Computed values

When BiNiO6Ta (P42nm) is calculated with r2SCAN+U, the logarithmic derivative of the magnetic moment with respect to volume is 0.02 and the hydrostatic bulk modulus is 174 GPa.
When the (110) surface of Ca2NbN3 (C2/c) (ending in Ca over N and Ca, from the bulk band edges) is calculated with DFT (r2SCAN), the surface electron affinity is 0.79 eV.
We ran MACE-MPA-0 (machine-learned potential) on Al6Si5 (R-3c) (-0.8% biaxial strain in the (0001) plane) and found that its minimum optical phonon frequency ω_min at the Γ point (imaginary modes negative) is 62.90 cm^-1.
When Pt4SnGe3Te4 (R3) is calculated with hybrid DFT (HSE06), the calculated band-gap energy is 0.40 eV.
We ran DFT (r2SCAN) on ferroelectric LiO3Ta (R3c) and found that its high-frequency relative permittivity is 4.62, its min ω_opt(Γ) is 145 cm^-1 and its max. Gamma-point phonon frequency (incl. LO/TO splitting) is 917 cm^-1. When it is measured, the electronic permittivity is 4.73 (single crystal, at 500 nm, in the basal plane, square of index near 500 nm, not long-wavelength limit).
When Bi2CaO6Ti (R3) is calculated with DFT (r2SCAN), the hole eff. mass (directional harmonic avg.) is 2.780 m_e.
When Mg14O16TiV (Pmmm) is calculated with r2SCAN+U shifted to the HSE06 gap, the static index of refraction (electronic only) is 1.79, the high-frequency relative permittivity is 3.22, the index of refraction n for 589 nm light is 1.83, the Δn(λ → ∞) is 0.030, the birefringence Δn at 589 nm is 0.045 and the direct optical absorption onset E_onset at 1 μm⁻¹ is 3.27 eV.
We ran r2SCAN+U+rVV10 on C2H9Cl2NNiO4 (P21) and found that its bulk modulus is 31 GPa.
We ran PET-OMAD-S (machine-learned potential) on AgO2Sc (P63/mmc) (P = 12 GPa) and found that its volume per atom is 12.5 Å3/atom.
We ran r2SCAN+rVV10 shifted to the HSE06 gap on As2GaRb2 (P21/c) and found that its calculated absorption onset relative to the band gap is 0.14 eV, its direct optical absorption onset E_onset at 10 μm⁻¹ is 2.17 eV, its direct contribution to the absorption coefficient at 589 nm is 5.5 per μm and its maximum theoretical PV efficiency for a 0.5-micrometer-thick absorber (direct absorption only) is 24.6 %.
We ran DFT (r2SCAN) on AlAs2In3PSb (Cm) and found that its minimum optical phonon frequency ω_min at the Γ point (imaginary modes negative) is 38.87 cm^-1.
We ran PET-OMat-S (machine-learned potential) on hcp Mg and found that its minimum optical phonon frequency ω_min at the Γ point (imaginary modes negative) is 130.9 cm^-1.